Simulation summary

- TiO₂-II: Slack's formula on r2SCAN's elastic constants lattice thermal conductivity at 300 K from the Slack model 11.2 W/(m·K) [measured: TiO2 (tetragonal): thermal conductivity 8.3 W/(m K)]